Calculated properties

At the r2SCAN level, In₂TeO₆ (P321, no. 150) shows a per-atom electron population of the occupied Te(5p) states of 1.2, a barycentre of the filled part of the Te 5p band referenced to the valence band edge Ev of -4.96 eV, a per-atom electron population of the occupied O(2p) states of 5.0 and a barycentre of the filled part of the O 2p band referenced to the valence band edge Ev of -2.13 eV.
At the r²SCAN+U level, FeIn2AlO6 (R3) shows a per-atom electron population of the occupied Fe(3d) states of 5.6, a barycentre of the filled part of the Fe 3d band referenced to the valence band edge Ev of -5.59 eV, a per-atom electron population of the occupied In(5s) states of 0.5, a barycentre of the filled part of the In 5s band referenced to the valence band edge Ev of -4.85 eV, a per-atom electron population of the occupied In(5p) states of 0.7 and a barycentre of the filled part of the In 5p band referenced to the valence band edge Ev of -3.24 eV.
At the r²SCAN+rVV10 level, CsGdPo2 (R-3m) shows a per-atom electron population of the occupied Po(6p) states of 4.8 and a barycentre of the filled part of the Po 6p band referenced to the valence band edge Ev of -1.60 eV.
At the r²SCAN+rVV10 level, SrEuI₂F₂ (P4mm, no. 99) shows a per-atom electron population of the occupied Eu(5d) states of 0.8, a barycentre of the filled part of the Eu 5d band referenced to the valence band edge Ev of -5.72 eV, a per-atom electron population of the occupied Eu(4f) states of 7.0, a barycentre of the filled part of the Eu 4f band referenced to the valence band edge Ev of -0.10 eV, a per-atom electron population of the occupied I(5p) states of 5.5 and a barycentre of the filled part of the I 5p band referenced to the valence band edge Ev of -4.13 eV.
According to r2SCAN, LaAs₂P₃ (P2₁/m, no. 11) has a per-atom electron population of the occupied As(4p) states of 3.5, a band center ε_4p − EF of occupied As states of -3.45 eV, a per-atom electron population of the occupied P(3p) states of 3.4 and a band center ε_3p − EF of occupied P states of -4.77 eV.
At the r2SCAN level, Sc₆HfIn₅ (Immm, no. 71) shows a per-atom electron population of the occupied Sc(3d) states of 1.8, a band center ε_3d − EF of occupied Sc states of -1.40 eV, a per-atom electron population of the occupied Hf(5d) states of 3.1, a band center ε_5d − EF of occupied Hf states of -1.31 eV, a per-atom electron population of the occupied In(5s) states of 1.2 and a band center ε_5s − EF of occupied In states of -5.93 eV.
According to r2SCAN, Y₃GeOS (P2₁/m, no. 11) has a per-atom electron population of the occupied Y(4d) states of 1.7, a band center ε_4d − EF of occupied Y states of -3.26 eV, a per-atom electron population of the occupied Ge(4s) states of 1.4, a band center ε_4s − EF of occupied Ge states of -8.35 eV, a per-atom electron population of the occupied Ge(4p) states of 3.3 and a band center ε_4p − EF of occupied Ge states of -1.92 eV.
According to r2SCAN, EuAl₂O(BO₃)₂ (R32, no. 155) has a per-atom electron population of the occupied B(2p) states of 1.0, a barycentre of the filled part of the B 2p band referenced to the valence band edge Ev of -9.11 eV, a per-atom electron population of the occupied O(2p) states of 5.0 and a barycentre of the filled part of the O 2p band referenced to the valence band edge Ev of -7.18 eV.
According to r2SCAN, La₄RhIrAu₂ (P2/m, no. 10) has a per-atom electron population of the occupied La(5d) states of 2.1, a band center ε_5d − EF of occupied La states of -2.42 eV, a per-atom electron population of the occupied La(4f) states of 0.2, a band center ε_4f − EF of occupied La states of -2.15 eV, a per-atom electron population of the occupied Rh(4d) states of 8.4 and a band center ε_4d − EF of occupied Rh states of -2.37 eV.
At the r2SCAN level, Cr₃Pd₁₂In (P4/mmm, no. 123) shows a per-atom electron population of the occupied Cr(3d) states of 4.8, a band center ε_3d − EF of occupied Cr states of -1.83 eV, a per-atom electron population of the occupied Pd(4d) states of 9.3, a band center ε_4d − EF of occupied Pd states of -2.75 eV, a per-atom electron population of the occupied In(5s) states of 1.1 and a band center ε_5s − EF of occupied In states of -6.02 eV.
According to r2SCAN, Sc4SnAsTe2 (P2/m) has a per-atom electron population of the occupied As(4s) states of 1.6, a band center ε_4s − EF of occupied As states of -11.43 eV, a per-atom electron population of the occupied As(4p) states of 4.1, a band center ε_4p − EF of occupied As states of -3.32 eV, a per-atom electron population of the occupied Te(5s) states of 1.7 and a band center ε_5s − EF of occupied Te states of -12.42 eV.
At the r²SCAN+rVV10 level, Y3PoI7 (P3m1) shows a per-atom electron population of the occupied Y(4d) states of 1.8, a per-atom electron population of the occupied Po(6p) states of 4.5, a barycentre of the filled part of the Po 6p band referenced to the valence band edge Ev of -0.61 eV, a per-atom electron population of the occupied I(5p) states of 5.3 and a barycentre of the filled part of the I 5p band referenced to the valence band edge Ev of -1.90 eV.
According to r2SCAN, ZrRhGa₅ (P4/mmm, no. 123) has a per-atom electron population of the occupied Ga(4p) states of 2.0 and a band center ε_4p − EF of occupied Ga states of -4.19 eV.
According to r²SCAN+rVV10, Ba8Bi5F (I-4) has a per-atom electron population of the occupied Ba(5p) states of 6.0, a barycentre of the filled part of the Ba 5p band referenced to the valence band edge Ev of -13.82 eV, a per-atom electron population of the occupied Bi(6s) states of 1.8, a barycentre of the filled part of the Bi 6s band referenced to the valence band edge Ev of -9.55 eV, a per-atom electron population of the occupied Bi(6p) states of 4.8 and a barycentre of the filled part of the Bi 6p band referenced to the valence band edge Ev of -1.06 eV.
According to r2SCAN, Y₃Mg₃Ag₂ (P6̄2m, no. 189) has a per-atom electron population of the occupied Y(4d) states of 2.4, a band center ε_4d − EF of occupied Y states of -1.52 eV, a per-atom electron population of the occupied Ag(4d) states of 9.7 and a band center ε_4d − EF of occupied Ag states of -5.52 eV.
According to r²SCAN+U, ZnWF₆ (R3̄, no. 148) has a per-atom electron population of the occupied Zn(3d) states of 10, a barycentre of the filled part of the Zn 3d band referenced to the valence band edge Ev of -5.06 eV, a per-atom electron population of the occupied W(5d) states of 3.3, a barycentre of the filled part of the W 5d band referenced to the valence band edge Ev of -3.92 eV, a per-atom electron population of the occupied F(2p) states of 5.6 and a barycentre of the filled part of the F 2p band referenced to the valence band edge Ev of -5.18 eV.
At the r2SCAN level, Y₃WB₇ (Cmcm, no. 63) shows a per-atom electron population of the occupied Y(4d) states of 2.0, a band center ε_4d − EF of occupied Y states of -3.03 eV, a per-atom electron population of the occupied W(5d) states of 4.7, a band center ε_5d − EF of occupied W states of -3.50 eV, a per-atom electron population of the occupied B(2p) states of 2.5 and a band center ε_2p − EF of occupied B states of -3.78 eV.
According to r2SCAN, Y₃Si₅ON₉ (Pbcm, no. 57) has a per-atom electron population of the occupied Y(4d) states of 1.3, a barycentre of the filled part of the Y 4d band referenced to the valence band edge Ev of -2.97 eV, a per-atom electron population of the occupied Si(3p) states of 1.1, a barycentre of the filled part of the Si 3p band referenced to the valence band edge Ev of -5.01 eV, a per-atom electron population of the occupied O(2p) states of 5.0 and a barycentre of the filled part of the O 2p band referenced to the valence band edge Ev of -4.35 eV.
According to r2SCAN, Pd₈Pt₂Ga (C2/m, no. 12) has a per-atom electron population of the occupied Ga(4p) states of 2.0 and a band center ε_4p − EF of occupied Ga states of -3.89 eV.
According to r²SCAN+rVV10, Y₄ScTe₅ (I4/m, no. 87) has a per-atom electron population of the occupied Y(4d) states of 2.3, a per-atom electron population of the occupied Sc(3d) states of 2.0, a band center ε_3d − EF of occupied Sc states of -2.65 eV, a per-atom electron population of the occupied Te(5s) states of 1.6, a band center ε_5s − EF of occupied Te states of -12.96 eV and a per-atom electron population of the occupied Te(5p) states of 4.5.
According to r²SCAN+rVV10, Y₆PtTe₂ (P6̄2m, no. 189) has a per-atom electron population of the occupied Y(4d) states of 2.2, a band center ε_4d − EF of occupied Y states of -1.80 eV, a per-atom electron population of the occupied Pt(5d) states of 8.9, a band center ε_5d − EF of occupied Pt states of -3.77 eV, a per-atom electron population of the occupied Te(5s) states of 1.6 and a band center ε_5s − EF of occupied Te states of -12.57 eV.
According to r2SCAN, Sc₂PSe (R3̄m, no. 166) has a per-atom electron population of the occupied Sc(3d) states of 1.9, a band center ε_3d − EF of occupied Sc states of -3.32 eV, a per-atom electron population of the occupied P(3p) states of 4.1, a band center ε_3p − EF of occupied P states of -3.59 eV, a per-atom electron population of the occupied Se(4p) states of 4.8 and a band center ε_4p − EF of occupied Se states of -4.65 eV.
At the r2SCAN level, Ca₂PdPt₄Si₃ (P4̄m2, no. 115) shows a per-atom electron population of the occupied Pd(4d) states of 9.4, a band center ε_4d − EF of occupied Pd states of -2.99 eV, a per-atom electron population of the occupied Pt(5d) states of 9.1, a band center ε_5d − EF of occupied Pt states of -4.14 eV, a per-atom electron population of the occupied Si(3p) states of 3.0 and a band center ε_3p − EF of occupied Si states of -4.19 eV.
At the r²SCAN+rVV10 level, Li₂ThBr₆ (P3̄1m, no. 162) shows a per-atom electron population of the occupied Th(6d) states of 2.1, a per-atom electron population of the occupied Th(5f) states of 0.6, a barycentre of the filled part of the Th 5f band referenced to the valence band edge Ev of -0.67 eV, a per-atom electron population of the occupied Br(4p) states of 5.4 and a barycentre of the filled part of the Br 4p band referenced to the valence band edge Ev of -1.11 eV.